We ran r²SCAN+rVV10 on C24H24O2S6 (P-1) and found that its elastic modulus c11 is 21.5 GPa, its elastic modulus c12 is 9.7 GPa, its elastic modulus c13 is 12.7 GPa, its elastic modulus c22 is 17.0 GPa, its elastic modulus c23 is 7.7 GPa and its elastic modulus c33 is 20.5 GPa.
When lautite (CuAsS) is calculated with r2SCAN meta-GGA, the elastic modulus c44 is 43.9 GPa, the elastic modulus c55 is 51.2 GPa and the elastic modulus c66 is 20.1 GPa.